Computed values

Q: What does SevenNet-l3i5 (machine-learned potential) give for a Na_Hf center in ZrHfN2 [P-6m2, No. 187] (1 in 9)?
A: The substitution energy E_sub is 3.28 eV.

Q: What does r2SCAN+rVV10 give for P4/nmm LaOBr(001) covered by P-43m Cu3NbSe4(100)?
A: The shortest interatomic distance across the interface is 2.45 Å.

Q: What does HSE06 give for hexagonal NiRbF3?
A: The computed VBM–CBM gap is 6.15 eV.

Task: estimate the r2SCAN+rVV10, corrected for spin-orbit coupling result for BiAgP2S6 [P-1, No. 2].
Answer: formation energy -0.32 eV per atom

Q: What does r2SCAN give for AuKTe2 [P4/mbm, No. 127]?
A: The lowest ω_opt(Γ) (< 0 if imaginary) is 15.34 1/cm, the lattice thermal conductivity (κxx + κyy + κzz)/3 at 300 K is 1.426 W/mK, the lattice thermal conductivity κ⊥ (normal to c) at 300 K is 0.422 W/mK, the c-axis phonon thermal conductivity κph at T = 300 K is 3.434 W/mK and the Tr(κL)/3 at 300 K with zero isotopic mass variance is 1.433 W/mK.

Task: estimate the r2SCAN result for KRbBr2F2 [Cmcm, No. 63] (+3% biaxial strain in the (100) plane, other dimensions held).
Answer: energy relative to the unstrained structure 8.070 meV atom⁻¹ and mean in-plane stress (negative in compression) 1.531 GPa

Task: estimate the r2SCAN result for beta-NaHSO4.
Answer: F_vib(50 K) 120 meV atom⁻¹, F_vib(100 K) 118 meV atom⁻¹, F_vib(200 K) 108 meV atom⁻¹, F_vib(298 K) 93 meV atom⁻¹, F_vib(600 K) 16 meV atom⁻¹ and F_vib(1000 K) -134 meV atom⁻¹

Task: estimate the vdW-DF3-opt2 result for PbHg3SSe3 [P3m1].
Answer: formation energy -0.17 eV per atom

Task: estimate the r2SCAN result for CoSn8 [P-62m].
Answer: mass per unit volume 7.38 g/cm³, E_compound − E_competing phases 177 meV atom⁻¹, energy of cohesion 3.25 eV per atom and density of states at the Fermi level 0.53 per eV per atom

Q: What does r2SCAN+rVV10 give for YCaRbBr6 [P-31c, No. 163]?
A: The hull distance is 14 meV atom⁻¹, the energy of cohesion is 3.98 eV per atom and the mass per unit volume is 3.44 g/cm³.

Task: estimate the band alignment in G0W0 (on r2SCAN's bands) result for the (101) surface of Na2BeI4 [I-42m].
Answer: ionisation energy of the most stable surface (G₀W₀) 8.50 eV and surface one-shot GW electron affinity at the most stable facet 2.01 eV

Task: estimate the r2SCAN result for Zn2Ag4Y3 [Amm2, No. 38].
Answer: interband imaginary permittivity ε″ at 0.5 eV 93, interband imaginary permittivity ε″ at 0.75 eV 49, interband imaginary permittivity ε″ at 1 eV 30, interband imaginary permittivity ε″ at 1.25 eV 17, interband imaginary permittivity ε″ at 1.5 eV 13 and interband imaginary permittivity ε″ at 2 eV 18

Task: estimate the PET-OMat-S (machine-learned potential) result for AlPtMg [P6_3/mmc, No. 194].
Answer: compression modulus 106 GPa

Task: estimate the PBEsol result for Bi2Ni (110) [Pa-3, No. 205] (9.2 Å film).
Answer: work function Φ 4.08 eV

Task: estimate the GLLB-SC result for TaSr2NO3 [Immm, No. 71] (remark: doubtful).
Answer: CBM effective mass 0.35 m0

Task: estimate the r2SCAN+rVV10 result for TiSc2Rb3Te6 [C2/m, No. 12].
Answer: hull distance 18 meV atom⁻¹, energy of cohesion 3.89 eV per atom and mass per unit volume 4.86 g/cm³